DFT results

When tetragonal AgSc4AlSe8 (P-42m) (+1.2% uniaxial strain along [100]) is calculated with OFR2, the theoretical smallest direct gap is 1.811 eV. When Dy2Mo2O7 (I41/a) is calculated with r2SCAN+U, the volume is 12.4 Å³/atom. We ran r2SCAN on orthorhombic PtRhO4 (Cmmm) and found that its magnetisation is 0.16 T and its spin polarisation at Fermi level is -51 %. We ran r2SCAN+D3(BJ) on trigonal Hf2Ta2S5Se3 (P3m1) (at 1.5 GPa) and found that its volume is 21.0 Å³/atom.